DFT results

## Ti₃Fe₂Al₃ (P-62m)
r2SCAN meta-GGA results
mean-field ordering temperature: 622 K
Curie-Weiss temperature θCW: 622 K
magnon bandwidth: 290 meV

## Ba8In2P (C2/m)
r2SCAN meta-GGA results
remark: metallic, and in good metals electrons carry most of the heat
B/G ratio: 2.24
longitudinal acoustic velocity: 2.21 km/s
transverse speed of sound: 1.17 km/s
average acoustic velocity: 1.31 km/s
Debye temperature TD: 103 K
theoretical minimum κL: 0.18 W/m-K

## MgCdS₂ (I-42d)
HSE06 hybrid DFT results
high-frequency dielectric constant: 4.38
optical index n: 2.09
double refraction: 0.001
sub-bandgap reflectance: 0.125
clamped-ion polarisability: 12.1 Å³ per formula unit

## Zr2RhNiCu2In2 (P-4m2), neutral Rh vacancy, 32-atom cell, from the pure elements
DFT (PBEsol) results
ΔEf: 1.5 eV

## Sc₅SiSe₄ (I4/m)
r2SCAN meta-GGA results
electric field gradient Vzz at Si: 1.62 ×10²¹ V/m²
asymmetry parameter of the electric field gradient at Si: 0.00
electric field gradient Vzz at Se: 1.94 ×10²¹ V/m²
asymmetry parameter of the electric field gradient at Se: 0.30

## Pm-3m ScRh3(111) on C2/c ZnSiO3(100)
r²SCAN+rVV10 results
d_min (film–substrate): 2.10 angstrom

## Li6ZnO4 (P42/nmc)
r2SCAN meta-GGA results
vibrational free energy at 50 K: 76 meV atom⁻¹
vibrational free energy at 100 K: 76 meV atom⁻¹
vibrational free energy at 200 K: 71 meV atom⁻¹
vibrational free energy at 298 K: 59 meV atom⁻¹
vibrational free energy at 600 K: -10 meV atom⁻¹
vibrational free energy at 1000 K: -156 meV atom⁻¹

## CaMg₂SbAs (P3m1)
r²SCAN+rVV10 and r²SCAN results
Raman shift of the strongest line: 147 cm^-1
area percentage of the strongest Raman peak: 43
scattering efficiency of the strongest Raman line: 1200 ×10⁻⁹ per cm per sr
total Raman scattering efficiency: 2800 ×10⁻⁹ per cm per sr
mean ε∞: 8.40

## AgH₄Te (C2/m)
r²SCAN+rVV10 results
electron effective mass in a direction tilted 10 degrees from the a axis: 0.53 m_0
electron effective mass along [010]: 1.7 m_0
electron effective mass in a direction tilted 10 degrees from the perpendicular to the ab plane: 4.3 m_0

## Mn₄GaAl₅ (100) surface (C2/m), 5.9 Å thick film
DFT (PBEsol) results
density of electronic states g(E) within roughly 0.2 eV on either side of the Fermi level: 0.970 states/eV per atom
spin polarisation of the electronic states near the Fermi level: -25.23 %
maximum spin magnetic moment on a single atom: 3.031 Bohr magnetons

## In2MnNiO6 (P21/c), (010) surface, 10.6 Å film
DFT (PBEsol) results
maximum spin magnetic moment on a single atom: 2.650 Bohr magnetons

## In₅AlP₄As₂ (P3m1)
r2SCAN meta-GGA results
volume per atom: 26 Å³ per atom

## Al₂Rh (C2/m)
DFT (PBEsol) results
volume per atom: 14 Å³ per atom

## YTaGe (I4/mmm)
r2SCAN meta-GGA results
electric field gradient Vzz at Ge: -0.32 ×10²¹ V/m²
asymmetry parameter of the electric field gradient at Ge: 0.00
size of the Ge NMR quadrupolar coupling CQ: 1.53 MHz
highest ν_NQR(Ge): 0.255 MHz

## K₂Rh₂SnO₆ (C2/m)
r2SCAN meta-GGA results
electron effective mass in a direction tilted 19 degrees from the a axis: 1.6 m_0
electron effective mass along [010]: 1.9 m_0
electron effective mass in a direction tilted 19 degrees from the perpendicular to the ab plane: 7.6 m_0

## Mg₂PBr (R-3m)
HSE06 hybrid DFT results
theoretical Eg: 1.9 eV

## Pd₅AuAl₆ (001) surface (P2/m), 6.5 Å thick film
r2SCAN meta-GGA results
surface energy γ: 1.3 J/m2

## Ti8CuRuRh2 (I4/mmm)
r²SCAN+SOC results
volume per atom: 15 Å³ per atom

## Ba₂Pd₆AuSi (C2/m)
r2SCAN meta-GGA results
bare plasma frequency ωpl: 3.26 eV
rms band velocity at the Fermi level: 5.33 ×10⁵ m/s
figure of merit ρ0λ: 25.4 ×10⁻¹⁶ Ω m²
minimum plasma frequency: 2.77 eV
max. plasma freq.: 3.67 eV
ρλ along the most favorable axis: 19.8 ×10⁻¹⁶ Ω m²

## CO2-III (Cmce)
HSE06+D3 results
electron effective mass: 0.71 m_0

## Zn₄(P₂S₆)₃ (C2/m)
HSE06 hybrid DFT results
theoretical Eg: 2.8 eV

## Ca₃GeSe₄ (Pmm2)
r²SCAN+rVV10 results
average on-site force constant of Ca: 83 N/m
average on-site force constant of Ge: 55 N/m
average on-site force constant of Se: 82 N/m

## YIr6Ge3Si (P-6m2), neutral Ir vacancy (12-fold site), 33-atom cell, from the pure elements
PET-OMAD-S (machine-learned potential) results
ΔEf: 1.0 eV

## praseodymium oxytelluride (001) surface (I4/mmm), top layer a half layer of Te, then Pr
r2SCAN meta-GGA results
surface energy γ: 0.7 J/m2